formula & symmetry & theory & result \\
\hline
cotunnite-type SrH2 & Pnma & r2SCAN & electron Fröhlich coupling constant 1.68; stabilisation energy of the electron polaron 203 meV; Frohlich coupling strength for holes 3.24; binding energy E$_{pol}$ of a hole polaron 401 meV; mean LO phonon frequency ω$_{LO}$ 118 meV \\
PdPt$_3$Sb$_2$ & C2/m & r2SCAN & heat of formation -0.28 eV per atom \\
ZnP$_3$ & Pmmn & r2SCAN & elastic modulus c$_{44}$ 63.7 GPa; elastic modulus c$_{55}$ 58.5 GPa; elastic modulus c$_{66}$ 47.7 GPa \\
Zr4V4SiGe3 & I4mm & PBEsol & softest optical mode frequency at q = 0 (negative if unstable) 125.3 1/cm \\